Computed values

With r2SCAN, we obtain for FeNiSi2 (Cm) (remark: metallic, and in good metals electrons carry most of the heat) a bulk/shear modulus ratio of 1.82, a longitudinal speed of sound of 7.43 km/s, a speed of sound (transverse waves) of 4.19 km/s, an average sound velocity of 4.66 km/s, a Debye temperature T_D of 626 K and a κ_L,min of 1.8 W/mK.
With r2SCAN, we obtain for Rh14IrPt (Amm2) a Rh 4d partial density of states at the Fermi level per eV per Rh atom of 1.37, an Ir 5d partial density of states at the Fermi level per eV per Ir atom of 1.08 and a Pt 5d partial density of states at the Fermi level per eV per Pt atom of 0.86.